According to r²SCAN with HSE06 band edges, Li on Zn's site in Zn3P2S8 (P-4n2) (site 2a at 0 0 0, in the growth that favours it most) (remark: further charges may be stable) has a formation energy at the VBM for charge state +1 of 1.39 eV, a formation energy at the VBM for charge state 0 of 0.86 eV and a formation energy at the VBM for charge state -1 of 1.50 eV. According to r²SCAN+rVV10 with HSE06 band edges, an interstitial fluorine atom in 2H-tungsten(IV) sulfide (P6$_{3}$/mmc) (in the growth that favours it most) has a formation energy at the VBM for charge state +1 of 2.68 eV, a formation energy at the VBM for charge state 0 of 2.54 eV and a formation energy at the VBM for charge state -1 of 2.63 eV.